When ZnCoO2 (space group Pmn21) is calculated with r2SCAN+U, the unit-cell volume (8 atoms) is 95.12 Å³ and the volume per atom is 11.89 Å³. We ran PBEsol on rhombohedral ZnHfO<sub>3</sub> (space group #161) and found that its cell volume V (hexagonal axes) is 341.2 Å³ and its number of formula units Z is 6. We ran r2SCAN+U+rVV10 on tetragonal Tl<sub>3</sub>CrCl<sub>5</sub> (space group #100) and found that its cell volume is 508.5 Å³ and its number of atoms in the cell is 18. We ran r2SCAN on AcSn3 (space group Fm-3m) and found that its volume of the unit cell (Z = 8) is 970.9 Å³.